Calculated properties

Compound & Functional & Remark & Result \\
\hline
lead fluoride (110) on top of lead selenide (110) & r2SCAN+rVV10 with HSE06 band edges & - & valence offset (film less substrate) -2.92 eV; conduction offset (film less substrate) 2.19 eV \\
gallium phosphide (110) on top of RbSmO2(10-14) & r2SCAN+rVV10 with HSE06 band edges & 4f levels left out & valence offset (film less substrate) 1.09 eV; conduction offset (film less substrate) -1.58 eV \\
manganese selenide (100) on top of potassium triselenide (010) & r2SCAN+rVV10 with HSE06 band edges & - & valence offset (film less substrate) 1.01 eV; conduction offset (film less substrate) 1.72 eV \\
tin dioxide (100) on top of platinum dioxide (100), coincidence cell 2 & r2SCAN+rVV10 with HSE06 band edges & - & valence offset (film less substrate) -1.10 eV; conduction offset (film less substrate) -0.359 eV \\
titanium dioxide (101) (I41/amd) on top of K2Pt(110) & r2SCAN+rVV10 with HSE06 band edges & - & valence offset (film less substrate) -2.38 eV; conduction offset (film less substrate) -0.615 eV \\
Fm-3m NaCl(100) on Pm-3m PbTiO3(100), fit 2 & r2SCAN+rVV10 with HSE06 band edges & - & valence offset (film less substrate) -1.22 eV; conduction offset (film less substrate) 2.75 eV \\
tin selenide (010) (Cmcm) on top of NdPdBi(100) & r2SCAN+rVV10 with HSE06 band edges & 4f levels left out & valence offset (film less substrate) -0.81 eV; conduction offset (film less substrate) -0.54 eV \\
GST(0001) on top of selenium(10-10) & r2SCAN+rVV10 with HSE06 band edges & - & valence offset (film less substrate) 0.57 eV; conduction offset (film less substrate) -0.67 eV \\
scandium nitride (100) on top of cubic cadmium selenide (100) & r2SCAN+rVV10 with HSE06 band edges & - & valence offset (film less substrate) 1.25 eV; conduction offset (film less substrate) 0.78 eV \\
zinc telluride (111)B on top of SrZn2As2(0001) & r2SCAN+rVV10 with HSE06 band edges & - & valence offset (film less substrate) -1.21 eV; conduction offset (film less substrate) -0.259 eV \\
tin diselenide (0001) on top of zinc oxide (0001)A & r2SCAN+rVV10 with HSE06 band edges & - & valence offset (film less substrate) -0.0727 eV; conduction offset (film less substrate) -1.33 eV \\
InGaAs2(001) [zincblende (100)] on top of copper(I) bromide (100), coincidence cell 2 & HSE & not checked against measurements & valence offset (film less substrate) 0.01 eV; conduction offset (film less substrate) -1.59 eV \\
gallium arsenide (110) on top of CaSnF6(01-12) & r2SCAN+rVV10 with HSE06 band edges & - & valence offset (film less substrate) 6.53 eV; conduction offset (film less substrate) -0.131 eV \\
rubidium azide (101) on top of zirconium silicate (110) & r2SCAN+rVV10 with HSE06 band edges & - & valence offset (film less substrate) 1.35 eV; conduction offset (film less substrate) 0.42 eV \\
strontium zinc oxide (001) on top of niobium pentoxide (100) & r2SCAN+rVV10 with HSE06 band edges & - & valence offset (film less substrate) 0.22 eV; conduction offset (film less substrate) -0.03 eV \\
SrP(10-10) on top of titanium nickel tin (110) & r2SCAN+rVV10 with HSE06 band edges & - & valence offset (film less substrate) -0.42 eV; conduction offset (film less substrate) 0.13 eV \\
lead sulfide (100) on top of InGaO3(11-20) & r2SCAN+rVV10 with HSE06 band edges & - & valence offset (film less substrate) 2.61 eV \\
zinc telluride (110) on top of arsenic telluride (001), coincidence cell 2 & r2SCAN+rVV10 with HSE06 band edges & - & valence offset (film less substrate) -0.551 eV; conduction offset (film less substrate) 0.818 eV \\
InGaAs2(001) [zincblende (100)] on top of zinc tin arsenide (100), coincidence cell 3 & r2SCAN+rVV10 with dielectric-dependent hybrid r2SCAN band edges & not checked against measurements & valence offset (film less substrate) -0.05 eV; conduction offset (film less substrate) -0.09 eV \\
I41/amd HfSiO4(101) on P-4m2 InGaSb2(100) [zincblende (110)] & r2SCAN+rVV10 with HSE06 band edges & - & valence offset (film less substrate) -3.45 eV; conduction offset (film less substrate) 3.72 eV \\
silicon(100) on top of SrGa4O7(110) & r2SCAN+rVV10 with HSE06 band edges & - & valence offset (film less substrate) 3.45 eV; conduction offset (film less substrate) 0.187 eV \\
zinc gallium selenide (001) on top of yttrium nitride (100) & r2SCAN+rVV10 with HSE06 band edges & - & valence offset (film less substrate) -0.12 eV; conduction offset (film less substrate) 1.25 eV \\
niobium iron antimonide (110) on top of MgTe2O5(001) & r2SCAN+rVV10 with HSE06 band edges & - & valence offset (film less substrate) 0.94 eV; conduction offset (film less substrate) -1.07 eV \\
gallium antimonide (111)A on top of molybdenum diselenide (0001) & r2SCAN+rVV10 with HSE06 band edges & - & valence offset (film less substrate) 1.14 eV; conduction offset (film less substrate) 0.355 eV \\
copper gallium diselenide (110) on top of magnesium germanium phosphide (110) & r2SCAN+rVV10 with HSE06 band edges & not checked against measurements & valence offset (film less substrate) 0.41 eV; conduction offset (film less substrate) -0.31 eV \\
triclinic HZO(001) [baddeleyite (001)] on top of barium telluride (100) & r2SCAN+rVV10 with HSE06 band edges & - & valence offset (film less substrate) -2.80 eV; conduction offset (film less substrate) 0.53 eV \\
lead zirconate (001) on top of AlInP2(100) [zincblende (110)] & r2SCAN+rVV10 with HSE06 band edges & - & valence offset (film less substrate) -2.21 eV; conduction offset (film less substrate) -0.86 eV \\
Fm-3m GeTe(110) on P41212 SiO2(100) & r2SCAN+rVV10 with HSE06 band edges & - & valence offset (film less substrate) 4.52 eV; conduction offset (film less substrate) -2.75 eV \\
indium monoselenide (0001) (P63/mmc) on top of rhombohedral molybdenum disulfide (0001) & r2SCAN+rVV10 with HSE06 band edges & - & valence offset (film less substrate) 0.02 eV; conduction offset (film less substrate) -0.27 eV \\
Bi2In4S9(001) on top of Sr3P4(010) & r2SCAN+rVV10 with HSE06 band edges & - & valence offset (film less substrate) -1.35 eV \\
F-43m CuBr(110) on Pm-3m BaSnO3(100), fit 3 & r2SCAN+rVV10 with HSE06 band edges & - & valence offset (film less substrate) 1.58 eV; conduction offset (film less substrate) 1.19 eV \\
P-4m2 AlInP2(112) [zincblende (110)] on I-42d ZnSiAs2(110), fit 3 & r2SCAN+rVV10 with HSE06 band edges & not checked against measurements & valence offset (film less substrate) -0.52 eV; conduction offset (film less substrate) -0.03 eV \\